Computed values

Ce3Th2O9 [Cm, no. 8] by r2SCAN+U -> volume 15.5 Å³/atom
Sr4Zr3O10 [I4/mmm, no. 139], +2% uniaxial strain along [110] by r2SCAN -> volume 14.9 Å³/atom